r2SCAN+rVV10 predicts that monoclinic Rb3Pb2US6 (C2/m, no. 12) has a cell volume per atom of 28.9 Å³ per atom. r2SCAN+U gives trigonal LiTl3Cr2Cl9 (P-3m1, no. 164) an on-site magnetic moment m_Cr of 3.12 μB. r2SCAN+rVV10 predicts that orthorhombic ordered CdTe0.75S0.25 (Pmn21, no. 31) has an energy offset between the first and second valence bands of 0.00 eV. r2SCAN+rVV10 gives cubic Ga4BiAs3 (P-43m, no. 215) a computed band gap of 0.00 eV. r2SCAN predicts that Mg2MoCo5B2 (P4/mbm) has a net magnetization of 0.020 T and a spin polarisation P(E_F) of 10 %. r2SCAN predicts that Ta3NbC (C2/m) (remark: metallic, and in good metals electrons carry most of the heat) has a bulk-to-shear modulus ratio of 2.58, a longitudinal sound velocity of 4.91 km/s, a transverse wave speed c_T of 2.48 km/s, a Debye velocity of 2.78 km/s, a Debye temperature θ_D of 331 K and a minimum lattice contribution to the thermal conductivity of 0.88 W/m·K. evGW0@r2SCAN gives trigonal InGaAl2N4 (P3m1, no. 156) a computed band gap of 2.52 eV. r2SCAN+rVV10 predicts that the trigonal Ge2Sb2Te5(0001)/rhombohedral TlSbTe2(0001) interface has a work of separation (WoS) of 0.36 J m-2 and a minimum atom–atom distance between film and substrate of 3.35 Å.